| Formula | Space group | Functional | Result |
|---|---|---|---|
| orthorhombic InGa<sub>3</sub>PSbAs<sub>2</sub> | Pmm2, #25 | HISS | cell volume V 195.9 Å³; number of formula units Z 1 |
| triclinic C<sub>14</sub>H<sub>28</sub>CuN<sub>2</sub>O<sub>12</sub>S<sub>2</sub> | P-1, #2 | r²SCAN+rVV10 | cell volume (Z = 1) 534.0 Å³ |